r2SCAN with HSE06 band edges gives F_O in BaGeTeO₆ (P6̄c2) a zero-phonon line (ZPL) for hole capture at q = 0 of 3.69 eV, a relaxation energy for hole capture in charge state 0 of 1.64 eV, an average vibrational quantum for hole capture by a center of charge 0 of 55 meV, a lower bound to the Huang-Rhys S factor for hole capture at a centre in charge state 0 of 29.6, a classical barrier height E_b for nonradiative h⁺ capture at q = 0 of 0.64 eV and a peak emission energy E_em for hole capture at charge 0 (if radiative) of 2.05 eV.
r2SCAN with HSE06 band edges predicts that Co_Cu in delafossite LaCuO₂ has an emission linewidth at 300 K for electron capture by the +1 charge state of 0.47 eV.
PET-MAD-S 1.6+D3(BJ) (machine-learned potential) predicts that Ga₃Al₄P₇ (I4̄m2) has a V/N of 20.1 Å³ per atom.
r2SCAN+rVV10 predicts that La3Se4 (I-43d) has an unscreened plasma energy of the conduction electrons of 2.07 eV, an energy of the lowest-lying plasmon of 10.30 eV, a fraction of incident sunlight absorbed by an opaque specimen of 73 %, a VLT (10 nm film) of 74 % and an absorptive part ε_2 of the interband dielectric function averaged from 800 to 2500 nm of 5.0.
r²SCAN predicts that CsCu₂Cl₂I (P2₁/m) has a V/N of 29.0 Å³ per atom.
HSE06 + spin-orbit coupling predicts that electrons in GaSbS₃ (Pnma) has a max. power factor/τ (Seebeck magnitude ≥ 100 μV/K, T = 600 K) of 9.0 ×10¹⁰ W/(m K² s).
r2SCAN+rVV10 with HSE06 band edges gives a Sb(011̄2) contact to 1L-BiOBr (remark: this method failed a lab check: a barrier's change between two contacts, against spectra) a p-type SBH of 3.39 eV.
GGA-PBEsol gives ScAuLiAl (F4̄3m) a wavenumber of the lowest-lying optical phonon at the Brillouin zone centre (negative if imaginary) of 176.2 cm^-1.
MACE-MPA-0 (machine-learned potential) predicts that Sr₂Pb₄Te₅S (C2/m) (on the lattice of Sr2Sn4Te5S) has a wavenumber of the lowest-lying optical phonon at the Brillouin zone centre (negative if imaginary) of 35.38 cm^-1.
r2SCAN+rVV10 gives melt-quenched amorphous In₀.₈₄Si₀.₁₆O₁.₅₈ (remark: a learned potential made the glass; this method failed its lab check; its conductivities tend to be low) a harmonic Allen-Feldman heat conductivity at 300 K of 0.715 W/m-K and a thermal diffusivity at 300 K of 0.297 mm²/s.
r2SCAN+rVV10 gives BaCuSb₂ (Cmcm) a density of 6.72 g/cm³, an energy above the convex hull of competing phases of 12 meV/atom, a cohesive energy of the solid of 3.66 eV per atom and an electronic density of states at the Fermi level N(E_F) of 0.28 per eV per atom.
r²SCAN predicts that Sc₂Co₃Al₉ (Cmcm) has a reflectivity for light of wavelength 450 nm of 53 %, a reflectivity for light of wavelength 550 nm of 52 %, a reflectivity for light of wavelength 633 nm of 52 % and a reflectivity for light of wavelength 650 nm of 52 %.
r2SCAN+rVV10 gives the (0001) surface of Na2GeTeO6 (P-31c) a surface electron affinity χ from a semilocal functional of 1.09 eV and a surface ionisation potential from a semi-local functional of 5.10 eV.
optPBE-vdW gives Rh2FeSe6 (C2/m) (remark: doubtful: the average over energy may be far from the value at the Fermi level itself, and can even change the other way) a density of states N(E) averaged over approximately E_F ± 0.2 eV of 0.331 states/eV per atom.
r2SCAN+rVV10 predicts that HfP₂Se₆ (R3) has a ΔE_f of -0.58 eV per atom.
PET-OMat-S (machine-learned potential) predicts that Al₂SSe₂ (Cc) (remark: without LO-TO splitting) has a highest optical phonon frequency at Γ of 476 cm^-1.